Simulation summary

Calculations on CPdV2(10-11) (R-3m, No. 166) (top layer Pd, then V) with r²SCAN yield a work function of 4.36 eV.

Calculations on Al2NiTb(001) (Cmcm, No. 63) (top layer Al, then TbNi) with r²SCAN yield a work function of 4.04 eV.

With r²SCAN, we obtain for B2GdRu2(110) (Fddd, No. 70) a work function of 4.50 eV.

Calculations on Hf2Ni2Sn(101) (P42/mnm, No. 136) (nonmagnetic calculation) with r²SCAN yield a work function of 4.16 eV.

Calculations on CuNi2Y2(013) (Immm, No. 71) (nonmagnetic calculation) with PBEsol yield a work function of 3.30 eV.

Calculations on AsCaP2(010) (P-1, No. 2) with r²SCAN yield a work function of 3.19 eV.

Calculations on CdHg2Te3(001) (Cc, No. 9) (top layer Hg2Cd, then 3 Te) with r2SCAN+rVV10 yield a work function of 5.42 eV.

Calculations on Mg4ScY5(101) (P4/mmm, No. 123) (top layer YMg, then YMg and YSc) with r²SCAN yield a work function of 3.21 eV.

With r2SCAN+rVV10, we obtain for the (101) surface of La7GaBi2N2 (I4/mmm) (ending in La over LaN, La and LaN) a work function of 2.85 eV.

Calculations on a sheet of TiSbSe4 (C2/m) (3 layers) with r2SCAN-L yield a work function of 5.58 eV.

With r²SCAN, we obtain for NSc2Zr(105) (Immm, No. 71) a work function of 2.92 eV.

With r2SCAN+rVV10, we obtain for the (001) surface of Hg2Ge2As3P (C2) (ending in Hg over As) a work function of 4.89 eV.